compound; space group; functional; result
RhTaO4; Imma, no. 74; r2SCAN; net magnetic moment 0.00 μB/formula unit
FeV2O6; Pnnm, no. 58; r2SCAN; magnetic moment 4.00 μB/formula unit